Computed values

[DFT (r2SCAN)] Al1 In2 N7 Sc4 (C2/m): lattice constant a = 13.87 Å, lattice constant b = 3.169 Å, lattice constant c = 7.769 Å
[revPBE] pyrite-type MnSe2 (Pa-3): lattice constant a = 6.437 Å [experiment: a = 6.43 Å (cubic)]